formula & space group & case & theory & remark & computed band gap [eV] \\
\hline
W2MoS5Te & P3m1, no. 156 & - & rVV10 & - & 0.28 \\
potassium sodium scandium chloride K2NaScCl6 & P2_1/c, no. 14 & - & HSE06 & - & 5.77 \\
C10H13ClN6O3 & P-1 & - & HSE06 & - & 4.18 \\
CdRhNiIn intermetallic & F-43m, no. 216 & - & rMS-RPBEl & - & 0.00 \\
alpha-CF4 & C2/c & - & rev-vdW-DF2 & - & 9.15 \\
ZrTiTe4 & P2/m & - & vdW-DF3-opt1 & - & 0.00 \\
PtPb2 & I4/mcm & - & r2SCAN & - & 0.00 \\
HfSTe & P6_3mc, no. 186 & - & HSEsol & doubtful & 0.27 \\
VCu intermetallic & Cmmm, no. 65 & - & r2SCAN & - & 0.00 \\
thallium manganese zirconium telluride TlMnZrTe3 & Cmcm, no. 63 & - & r2SCAN+rVV10 & - & 0.00 \\
PbBi4Mg2Ti3O15 & P1, no. 1 & - & HSE06 & - & 3.46 \\
Cu2MgGeTe4 & I-4, no. 82 & - & HSE06 & - & 0.67 \\
lithium borocarbide & P-6m2, no. 187 & - & HSE06 & - & 0.00 \\
RbAgF5 & C2/m & - & HSE06 & doubtful: it relaxed to a cell whose proportions differ from the given one's by over 8% & 0.00 \\
tin iridium telluride SnIrTe4 & C2/m, no. 12 & - & r2SCAN+rVV10 & - & 0.00 \\
silver hafnium bromide Ag3HfBr8 & C222, no. 21 & - & HSE06 & - & 0.00 \\
C13H16Ru & P-1, no. 2 & at 4 GPa & r2SCAN+D3(BJ) & - & 3.35 \\
C10H12Ag2N2O6S8 & P21/c & - & r2SCAN+rVV10 & - & 1.72 \\
Sr3P2O2S6 & P-3m1, no. 164 & - & r2SCAN & - & 2.17 \\
FeNiPd14 intermetallic & Amm2, no. 38 & - & r2SCAN & - & 0.00 \\
rubidium protactinium fluoride Rb3PaF8 & I4/mmm, no. 139 & - & r2SCAN & - & 5.09 \\
PdTi9O20 & I-4 & - & HSE06 & - & 3.21 \\
Al2RuCu intermetallic & Fm-3m, no. 225 & - & HSE06 & - & 0.00 \\
Ba8Y3Pt4O18 & Pm-3m & - & HSE06 & - & 0.00 \\